Simulation summary

compound & space group & case & method & result \\
\hline
GdCdIn2 & Cmcm, No. 63 & (110) slab & RPBE & adsorption energy of atomic hydrogen at the GGA-RPBE level 0.24 eV \\
Ir6Sn5B2 & P-62m, No. 189 & (10-10) slab & RPBE & adsorption energy of atomic hydrogen at the GGA-RPBE level -0.47 eV; adsorption energy of atomic oxygen at the GGA-RPBE level 0.79 eV; ΔE_H* − ΔE_O* (RPBE) -1.26 eV \\